kesterite Cu2ZnGeS4 [I-4] by PBEsol, harmonic, at constant volume → constant-volume heat capacity at 298 K (PBEsol, harmonic approximation) 179.2 J/(mol K)
V14OsSb [Pm-3m, cubic] by a learned potential, quasi-harmonic to first order, at constant pressure, on a structure that the potential relaxed and DFT didn't → molar heat capacity C_p at 300 K using a machine-learning force field 370 J/(mol K)
B1 CsCl by DFT-PBEsol → α_V/3 (300 K) 36.60 10⁻⁶/K, Grüneisen γ(300 K) 1.632, molar heat capacity at constant pressure and 300 K 51.86 J/(mol K), entropy at 298.15 K 104.82 J/(mol K); vs experiment: CsCl (CsCl type, Pm-3m): Grüneisen parameter 2.03 (298 K); CsCl (Pm-3m): linear thermal expansion coefficient 54 10⁻⁶/K (polycrystal, 273 K), heat capacity 52.48 J/(mol K) (300 K), standard entropy 101.17 J/(mol K) (298 K)
CsCoO2 [Cmcm, orthorhombic] by harmonic phonons (r2SCAN+rVV10, with PBE+U's Born charges) → r2SCAN ratio of the top to the bottom of the first phonon gap (1 if gapless) 1.13, r2SCAN zero-point vibrational energy 55.7 meV/atom, S_vib(298 K, r2SCAN) 118.4 J/(mol K), harmonic heat capacity C_V at 298 K (r2SCAN) 79.6 J/(mol K)
β-V2H [C2/m, monoclinic] by PBEsol+DMFT at 600 K with a fixed double counting, paramagnetic → paramagnetic DMFT band gap 0.0 eV, mass enhancement m*/m from DFT+DMFT 1.3, DMFT electronic specific heat coefficient per formula unit 6.7 mJ/(mol K²), maximum DMFT instantaneous local moment √⟨m_z²⟩ 1.86 Bohr magnetons, largest long-time local moment (z component, paramagnetic DMFT) 0.2 Bohr magnetons; vs experiment: VH0.5 (alloy): band gap 0 eV (a metal, no gap), Sommerfeld coefficient 4.54 mJ/(mol K²)
In2AlSb3 [P3m1, trigonal] by PET-OMAD-S (machine-learned potential) → lowest optical phonon frequency at Γ (imaginary shown as negative) 35.71 cm^-1, α_V/3 (300 K) 8.451 10⁻⁶/K, Grüneisen γ(300 K) 0.944, molar heat capacity at constant pressure and 300 K 143.58 J/(mol K), entropy at 298.15 K 242.34 J/(mol K)
Rh4SnB2 [I4/mcm, tetragonal], element: Sn by r2SCAN, harmonic, at constant volume → harmonic heat capacity C_V at 298 K (r2SCAN) 149.1 J/(mol K)
SrAu2Si2 [I4/mmm], element: Au by PBEsol, harmonic, at constant volume → constant-volume heat capacity at 298 K (PBEsol, harmonic approximation) 117.5 J/(mol K)